First-principles data

[r²SCAN] alpha-scandium: highest phonon frequency ω_max = 229 cm-1, mean vibrational frequency = 167 cm-1, Debye temperature from the mean phonon frequency = 321 K, widest phononic band gap = 0 cm-1, zero-point energy (ZPE) = 31.1 meV per atom, gravimetric heat capacity at constant volume (298 K) = 0.524 J g⁻¹ K⁻¹ [experimental value: Debye temperature 360 K (calorimetric, low-temperature limit)]
[r2SCAN+rVV10] orthorhombic HgCd2Te3 in #36: highest phonon frequency ω_max = 161 cm-1, highest Γ-point LO phonon wavenumber = 161 cm-1, mean vibrational frequency = 95 cm-1, Debye temperature from the mean phonon frequency = 182 K, widest phononic band gap = 14 cm-1, zero-point energy (ZPE) = 17.7 meV per atom
[r²SCAN] tetragonal CaMgSn in #129 (remark: may be too low, without LO-TO splitting): highest phonon frequency ω_max = 268 cm-1
[r²SCAN] Hf6Co23 in Fm-3m: highest phonon frequency ω_max = 329 cm-1, mean vibrational frequency = 193 cm-1, Debye temperature from the mean phonon frequency = 370 K, widest phononic band gap = 6 cm-1, zero-point energy (ZPE) = 35.9 meV per atom, gravimetric heat capacity at constant volume (298 K) = 0.275 J g⁻¹ K⁻¹
[r2SCAN+U] tetragonal CuFeAlO4 in #91 (remark: may be too low, without LO-TO splitting): highest phonon frequency ω_max = 694 cm-1
[r2SCAN+rVV10] HgZnTe2 in Pmn21: highest phonon frequency ω_max = 193 cm-1, highest Γ-point LO phonon wavenumber = 193 cm-1, mean vibrational frequency = 105 cm-1, Debye temperature from the mean phonon frequency = 202 K, widest phononic band gap = 16 cm-1, zero-point energy (ZPE) = 19.6 meV per atom
[r2SCAN+rVV10] orthorhombic C6H6AgClO4 in #63: highest phonon frequency ω_max = 3201 cm-1, mean vibrational frequency = 974 cm-1, Debye temperature from the mean phonon frequency = 1869 K, widest phononic band gap = 1559 cm-1, zero-point energy (ZPE) = 181.2 meV per atom, gravimetric heat capacity at constant volume (298 K) = 0.689 J g⁻¹ K⁻¹
[r²SCAN] triclinic CuZnW2O8 in #1: highest phonon frequency ω_max = 926 cm-1, highest Γ-point LO phonon wavenumber = 926 cm-1, mean vibrational frequency = 380 cm-1, Debye temperature from the mean phonon frequency = 729 K, zero-point energy (ZPE) = 70.6 meV per atom